| Compound | Space group | Case | Theory | Remark | Result |
|---|---|---|---|---|---|
| Sc3AsTe3 | P21/m | - | r2SCAN+SOC | The undoped crystal's own electrons and holes change the coefficient by 10 μV/K or more up to 10²⁰ per cm³ at 300 K, up to 10²¹ at 600 K and up to 10²¹ at 900 K, and the second set's often at heavier doping and lower temperature too. Those values, of which some even have their sign reversed, hang on the overlap, and on giving electrons and holes the same relaxation time. r2SCAN can close a real gap | intrinsic Seebeck coefficient along the least conductive principal axis at 300 K -8 μV K⁻¹; intrinsic Seebeck coefficient along the least conductive principal axis at 600 K -22 μV K⁻¹; intrinsic Seebeck coefficient along the least conductive principal axis at 900 K -40 μV K⁻¹ |
| Mg₅Pd₆Al | No. 71 | - | r2SCAN | - | average volume per atom 15.4 Å^3/atom |
| zinc blende ZnS | - | sulfur–zinc divacancy (V_S–V_Zn) | r2SCAN | - | transition level (0/-2) above E_v 1.85 eV |
| Pd(001) deposited on Ti-terminated PbTiO₃(100) | - | - | r2SCAN+rVV10 | this method failed a lab check: a work of adhesion's change between two substrates | work of interfacial separation per unit area 1.43 J m⁻²; min(W_sep, 2γ_metal) 1.43 J m⁻²; wetting angle θ 109 degrees |
| BaSrGeS4 | P21/m | - | PBEsol | - | E_form -1.50 eV/atom |
| K₅AgO₂Te | No. 123 | - | r2SCAN+rVV10 | - | C11 47.9 GPa; C12 9.6 GPa; C13 16.0 GPa; C33 56.9 GPa; C44 7.6 GPa; C66 10.9 GPa |
| CsTiS₂ | No. 40 | - | HSE06 | - | max. abs. magnetic moment per Ti atom (within atomic spheres) 0.74 μ_B |
| Ca₇CuPt₂O₁₂ | No. 5 | - | r2SCAN+SOC | - | μ_orb of Cu (spins ∥ [401]) 0.019 μ_B; orbital moment per Cu atom for M ∥ [−0.12 0 1] 0.021 μ_B |
| CuAuIn2S4 | Fmm2 | In on Cu's site, in the growth that favours it most | r2SCAN with HSE06 band edges | further charges may be stable | defect formation energy of the +2 charge state for E_F at the valence band edge -1.09 eV; defect formation energy of the +1 charge state for E_F at the valence band edge 0.56 eV; defect formation energy of the 0 charge state for E_F at the valence band edge 2.26 eV |
| TiTa₃C₄ | No. 221 | - | r2SCAN | - | volume-normalized absorption cross section of a small nanosphere in water (400–700 nm) 23 μm²/μm³; volume-normalized absorption cross section of a small nanosphere in water (700–1350 nm) 6.8 μm²/μm³ |
| Mg₈La | No. 139 | (110)-oriented surface, 20.3 Å thick film | HSE06 | - | work function 3.34 eV |
| HfWS₂Te₂ | No. 187 | - | r2SCAN+rVV10 | - | E_form -0.87 eV/atom |